Mn$_{2}$BS$_{4}$ (space group Fd$\bar{3}$m) was studied in DFT (PBE), where its density equals 4.27 g/cm³ and its cohesive energy equals 4.13 eV/atom. scotlandite (PbSO$_{3}$) was studied in DFT (PBE), where its density equals 6.16 g/cm³, its energy above competing phases equals 84 meV/atom and its cohesive energy equals 4.34 eV/atom. Experimentally, it has a density of 6.456 g/cm³ (scotlandite, calculated from X-ray cell). TlAg2SrTe4 (space group I4mm) was studied in r2SCAN+rVV10, where its density equals 7.23 g/cm³, its cohesive energy equals 3.20 eV/atom and its states at Fermi level equals 0.177 per eV per atom. beta-Ga$_{2}$Se$_{3}$ (space group Cc) was studied in r2SCAN+D3, where its density equals 5.08 g/cm³ and its energy above competing phases equals -25 meV/atom. Within DFT (r2SCAN), AlPtBa$_{2}$Si$_{2}$ (space group P$\bar{6}$m2) is found to have a density of 5.72 g/cm³, an energy above competing phases of 94 meV/atom and a states at Fermi level of 0.35 per eV per atom. Within DFT (r2SCAN), CaB$_{2}$C$_{6}$ (space group Amm2) is found to have a density of 2.16 g/cm³, an energy above competing phases of 49 meV/atom and a cohesive energy of 6.88 eV/atom. Within r2SCAN+D4, WO2Cl2 (space group Cc) is found to have a density of 4.56 g/cm³ and an energy above competing phases of -22 meV/atom. When WO2Cl2 (orthorhombic) is measured, the density is 4.67 g/cm³ (298 K). Within DFT (PBE), CsLiIr4Si4 (space group P4/mmm) is found to have a density of 8.34 g/cm³, an energy above competing phases of 15 meV/atom, a cohesive energy of 5.57 eV/atom and a states at Fermi level of 0.17 per eV per atom. FeRbO$_{2}$ (space group P4$_{1}$2$_{1}$2) was studied in DFT (r2SCAN), where its density equals 4.20 g/cm³ and its cohesive energy equals 4.56 eV/atom. Tl$_{3}$NaCl$_{4}$ (space group I$\bar{4}$3m) was studied in r2SCAN+rVV10, where its density equals 6.00 g/cm³ and its cohesive energy equals 3.08 eV/atom. Within DFT (r2SCAN), Rh$_{3}$Tc$_{4}$B$_{2}$C$_{2}$ (space group Fmmm) is found to have a density of 10.00 g/cm³, an energy above competing phases of 295 meV/atom, a cohesive energy of 6.23 eV/atom and a states at Fermi level of 0.65 per eV per atom. Within r2SCAN+U, Co$_{2}$Rb$_{2}$O$_{5}$ (space group C2/m) is found to have a density of 4.44 g/cm³ and a states at Fermi level of 0.17 per eV per atom. Within DFT (r2SCAN), Al$_{2}$SrGe$_{2}$ (space group P$\bar{3}$m1) is found to have a density of 4.12 g/cm³, an energy above competing phases of -134 meV/atom, a cohesive energy of 3.84 eV/atom and a states at Fermi level of 0.05 per eV per atom. Within r2SCAN+rVV10, Rb4AgScF10 (space group P4/mmm) is found to have a density of 3.81 g/cm³ and a cohesive energy of 4.12 eV/atom. Within DFT (r2SCAN), Ga$_{2}$ZnZr$_{5}$ (space group Cmcm) is found to have a density of 6.78 g/cm³, an energy above competing phases of 48 meV/atom, a cohesive energy of 4.88 eV/atom and a states at Fermi level of 1.06 per eV per atom. ZnGeAs2 (space group P-4m2) was studied in DFT (r2SCAN), where its density equals 5.31 g/cm³, its cohesive energy equals 2.97 eV/atom and its states at Fermi level equals 0.02 per eV per atom. When ZnGeAs2 (chalcopyrite, I-42d) is measured, the density is 5.32 g/cm³. Within DFT (r2SCAN), Ba2HfPoO6 (space group R-3) is found to have a density of 7.99 g/cm³, an energy above competing phases of 20 meV/atom and a cohesive energy of 5.75 eV/atom. CoMgSi (space group P4/nmm) was studied in DFT (r2SCAN), where its density equals 4.26 g/cm³, its energy above competing phases equals 1 meV/atom, its cohesive energy equals 4.02 eV/atom and its states at Fermi level equals 0.39 per eV per atom. Within DFT (r2SCAN), Cr$_{3}$Ba$_{2}$As$_{2}$O$_{2}$ (space group I4/mmm) is found to have a density of 5.90 g/cm³, a cohesive energy of 4.39 eV/atom and a states at Fermi level of 0.40 per eV per atom. Within DFT (r2SCAN), Al$_{2}$CuNiSi$_{2}$ (space group R$\bar{3}$m) is found to have a density of 4.56 g/cm³, an energy above competing phases of 62 meV/atom, a cohesive energy of 4.46 eV/atom and a states at Fermi level of 0.18 per eV per atom. TiCuCl$_{6}$ (space group P2) was studied in r2SCAN+U+rVV10, where its density equals 2.58 g/cm³ and its energy above competing phases equals 66 meV/atom. Mo$_{2}$NbTi$_{2}$Sb$_{4}$ (space group C2/m) was studied in DFT (r2SCAN), where its density equals 7.80 g/cm³, its energy above competing phases equals 63 meV/atom, its cohesive energy equals 4.43 eV/atom and its states at Fermi level equals 0.63 per eV per atom. Al$_{2}$Ba (space group Fd$\bar{3}$m) was studied in BEEF-vdW, where its density equals 4.13 g/cm³ and its states at Fermi level equals 0.59 per eV per atom. SnIn$_{2}$ZnTe$_{4}$ (space group P3m1) was studied in r2SCAN+rVV10, where its density equals 5.76 g/cm³, its energy above competing phases equals 61 meV/atom and its cohesive energy equals 2.92 eV/atom. K2Tl2Al3F13 (space group P21/c) was studied in r2SCAN+rVV10, where its density equals 4.78 g/cm³, its energy above competing phases equals 26 meV/atom and its cohesive energy equals 4.85 eV/atom. MnSe2O5 (space group C2/c) was studied in r2SCAN+U, where its density equals 4.27 g/cm³. In experiments on MnSe2O5 (ZnSe2O5 type, Pbcn), the density is 4.2 g/cm³ (single crystal). AlGd$_{2}$Ge$_{2}$ (space group C2/c) was studied in DFT (r2SCAN), where its density equals 7.46 g/cm³, its energy above competing phases equals -11 meV/atom, its cohesive energy equals 4.67 eV/atom and its states at Fermi level equals 0.22 per eV per atom. BeLaLiSi (space group R3m) was studied in DFT (r2SCAN), where its density equals 4.02 g/cm³ and its cohesive energy equals 3.82 eV/atom. Within DFT (r2SCAN), RhGe$_{3}$P$_{3}$ (space group R3m) is found to have a density of 5.37 g/cm³ and a cohesive energy of 4.11 eV/atom. Within r2SCAN+rVV10, LaI (space group Fm$\bar{3}$m) is found to have a density of 6.64 g/cm³, a cohesive energy of 3.96 eV/atom and a states at Fermi level of 0.776 per eV per atom. Within DFT (r2SCAN), LiTiO$_{5}$P (space group Pna2$_{1}$) is found to have a density of 2.61 g/cm³, an energy above competing phases of 60 meV/atom and a cohesive energy of 5.76 eV/atom. Within r2SCAN+rVV10, VSBr (space group Pmmn) is found to have a density of 4.05 g/cm³ and a cohesive energy of 4.32 eV/atom.